DFT (r2SCAN) run on Au2SrSiS4 (#23) finished: V/N = 23.8 Å^3/atom